compound  space group  functional  result
C12H6F4  P-1  hybrid DFT (HSE06)  theoretical least direct gap 3.57 eV; theoretical band gap with spin-orbit coupling 3.55 eV
monoclinic Pu₂YTl₃S₆  C2/m  hybrid DFT (HSE06)  theoretical least direct gap 2.51 eV